{"compound": "TaWSi2", "space_group": "R-3m", "method": "PET-OMAD-S (machine-learned potential)", "remark": "doubtful: it relaxed to a cell whose proportions differ from the given one's by over 8%", "unit cell volume (hexagonal axes) [Å³]": 191.1, "number of formula units Z": 3}
{"compound": "In2SbAs", "space_group": "P-4m2", "method": "PET-OMat-S (machine-learned potential)", "unit cell volume (4 atoms) [Å³]": 132.1}
{"compound": "NaLiC2N2", "space_group": "Pmc2_1", "method": "PET-OMat-S+D3(BJ) (machine-learned potential)", "remark": "doubtful: it relaxed to a cell whose proportions differ from the given one's by over 8%", "cell volume [Å³]": 223.6, "number of formula units Z": 2, "volume per atom [Å³]": 18.64}
{"compound": "Sr2YO3", "space_group": "Immm", "method": "DFT-r2SCAN", "unit-cell volume [Å³]": 189.0, "number of formula units Z": 2}